First-principles data

DFT-r2SCAN predicts that MoNi4Pd (F-43m) has a bulk modulus of 241 GPa.